{"formula": "CNTaW", "sg": "Pmm2", "xc": "MS2", "conventional cell volume (Z = 1) [Å³]": 42.04}
{"formula": "Cl₆CuK₃Na", "sg": "R3̄m", "xc": "DFT-r2SCAN", "volume of the conventional unit cell (hexagonal axes) [Å³]": 926.5, "number of formula units Z": 3}
{"formula": "C₄Hf₄Zr", "sg": "P1̄", "xc": "DFT-r2SCAN", "unit cell volume (18 atoms) [Å³]": 252.0, "volume per atom [Å³]": 14.00}
{"formula": "Bi₂PdSn", "sg": "Cmmm", "xc": "optB88-vdW", "unit cell volume (8 atoms) [Å³]": 224.1}
{"formula": "alpha-molybdenum disilicide", "xc": "SevenNet-0 (machine-learned potential)", "unit cell volume [Å³]": 81.78, "number of atoms in the cell": 6}
{"formula": "HgSr", "sg": "Pm3̄m", "xc": "PBEsol+D3(BJ)", "volume of the unit cell [Å³]": 57.37, "number of formula units Z": 1}
{"formula": "magnesium cyanamide (MgCN₂)", "sg": "I4̄2d", "xc": "DFT-PBE", "unit-cell volume (Z = 8) [Å³]": 461.1, "volume per atom [Å³]": 14.41}
{"formula": "BeSb₂Sn", "sg": "I4̄2d", "xc": "r2SCAN+rVV10", "cell volume [Å³]": 445.0, "number of atoms in the cell": 16}